- HgMg$_{2}$S$_{2}$Te$_{2}$Zn (space group Fmm2): LDA (remark: doubtful: it includes the strain energy of another functional's geometry) energy of mixing from Mg2HgZnS4 and Mg2HgZnTe4 in the I-42m structure 44.46 meV/atom